Calculated properties

Q: What does r²SCAN shifted to the HSE06 gap give for K₄B₁₀O₁₅(OH)₄ in C2/c, #15?
A: The absorption threshold for vertical transitions at α = 1 μm⁻¹ is 7.66 eV, the calculated absorption onset relative to the band gap is 0.65 eV, the absorption threshold for vertical transitions at α = 10 μm⁻¹ is 8.70 eV, the coefficient of direct absorption for 589 nm light is 0.00 per μm and the ideal solar cell efficiency for a 0.5 μm thick absorber with direct absorption only is 0.0 %.